Calculated properties

[r²SCAN] Sc5Ir4In in P4/mmm, tetragonal: unit cell volume = 180.2 Å³, number of formula units Z = 1
[GGA-PBEsol] ScRu2P2 in I4/mmm: cell volume V (10 atoms) = 144.8 Å³
[vdW-DF-cx] Ca5(BO3)3F in Cm: cell volume V (Z = 2) = 450.4 Å³
[EAM (force field)] CoCu2 in Cmcm, orthorhombic: conventional cell volume = 140.0 Å³, number of atoms in the cell = 12, volume per atom = 11.67 Å³
[r²SCAN] ZrIrSi in P-62m, hexagonal: cell volume V = 149.5 Å³, number of formula units Z = 3
[r2SCAN+rVV10] C8H7ClO2Ru in P21/c: conventional cell volume = 875.5 Å³, number of formula units Z = 4
[GGA-PBEsol] Al6SbAs5 in Cm, monoclinic: cell volume = 590.6 Å³, number of formula units Z = 2
[r2SCAN+rVV10] ZrCO4 in I-42m, tetragonal: unit cell volume (12 atoms) = 110.2 Å³
[r2SCAN+rVV10] HfTaSeTe3 in Pm, monoclinic: unit cell volume (6 atoms) = 165.1 Å³, volume per atom = 27.52 Å³
[MACE-MPA-0 (machine-learned potential)] Sr2RuFeO6 in Fm-3m, cubic (remark: not the ground state): cell volume V = 501.8 Å³, number of atoms in the cell = 40
[PBE0] Na3Sr2SbO6 in Fddd: unit cell volume = 1381 Å³, number of formula units Z = 8
[r2SCAN+rVV10] MgCdGe2P4 in I-4, tetragonal: unit cell volume = 352.5 Å³, number of atoms in the cell = 16, volume per atom = 22.03 Å³
[r²SCAN] Mg2PtSi in P63/mmc: unit cell volume (Z = 2) = 137.3 Å³
[r²SCAN] IrNi2Cu2Al5 in P4mm, tetragonal: unit cell volume (Z = 1) = 125.4 Å³, volume per atom = 12.54 Å³
[r2SCANh] β-PbF2: volume of the unit cell = 206.8 Å³, number of formula units Z = 4, volume per atom = 17.23 Å³
[HSEsol] Ce15B8N25 in R-3c, rhombohedral: volume of the unit cell (hexagonal axes, Z = 6) = 3580 Å³
[r²SCAN] Mg5ZnO6 in Amm2: volume of the unit cell = 265.2 Å³, number of atoms in the cell = 24
[r2SCAN+rVV10] Cd2Sb2O7 in Fd-3m: cell volume (Z = 8) = 1083 Å³
[revPBE] YNiO3 in R-3c, rhombohedral: unit cell volume (hexagonal axes, Z = 6) = 325.5 Å³
[r2SCAN+rVV10] Hf2Ti3ZrN6 in P-3m1, trigonal: unit cell volume = 127.2 Å³, number of formula units Z = 1
[PET-OMAD-S (machine-learned potential)] CdPtIn in F-43m, cubic: cell volume V = 256.9 Å³, number of formula units Z = 4
[PET-OMat-S (machine-learned potential)] LaPt3Al2 in P6/mmm, hexagonal: cell volume V (Z = 1) = 110.9 Å³
[GGA-PBEsol] Y2ZrAs3 in I4/mmm, tetragonal: unit-cell volume = 266.6 Å³, number of formula units Z = 2
[rev-vdW-DF2] PtSiCSn in R3m, rhombohedral: conventional cell volume (hexagonal axes) = 184.9 Å³, number of formula units Z = 3, volume per atom = 15.41 Å³